Simulation summary

Crystal	Symmetry	lab value	Theory	Remark	Formation energy per atom [eV per atom]
Mo3TaB2C2	Amm2	-	r2SCAN	-	-0.47
YMg2Cu4	I4/mmm	-	r2SCAN	-	-0.14
AuRbCs3Br3	Amm2	-	r2SCAN	-	-1.65
Pd3RuSc10	P63/mmc	-	r2SCAN	-	-0.53
In6Se5	C2/m	-	r2SCAN	-	-0.45
C21H18Si	P-1	-	r2SCAN+rVV10	-	0.05
GeN	Pnnm	-	r2SCAN+D3(BJ)	-	-0.07
Sn2MgCa2	P4/mbm	-	r2SCAN	-	-0.61
AlIn3N2As2	Pm	-	PBEsol	-	-0.08
TaSi4C5	P3m1	-	OFR2	-	-0.12
Zn3CdRb2F12	R-3m	-	r2SCAN	-	-2.41
NiSiSb	P21/c	-	r2SCAN	-	-0.14
wurtzite magnesium monoxide	P63mc	MgO (periclase, Fm-3m): formation enthalpy = -601.49 kJ/mol (298 K, calorimetry)	r2SCAN	-	-2.86
HgCdSTe	P3m1	-	PBEsol	-	-0.30
SnCuNb	Pnma	-	r2SCAN	-	-0.05
Cd2TlCs2Cl7	I4/mmm	-	r2SCAN+rVV10	-	-1.73
SnNi6Co	P-6m2	-	r2SCAN	-	0.01
molybdenum triboride	C2/m	-	HSE06	-	-0.24
Mg3Al2Si3O12	Ia-3d	formation enthalpy = -6286.5 kJ/mol (pyrope, 298.15 K)	PBE	-	-2.82
LuAlH4F2	I4/mmm	-	r2SCAN+D4	doubtful: it includes the strain energy of another functional's geometry	-1.49
Ga2RhHf2	P4/mbm	-	r2SCAN	-	-0.73
LiCd2AlTe4	Pmn21	-	r2SCAN+rVV10	-	-0.67
PuInCdBr6	P-31c	-	r2SCAN+rVV10	-	-1.32
HBr3	P-1	-	r2SCAN+rVV10	-	-0.12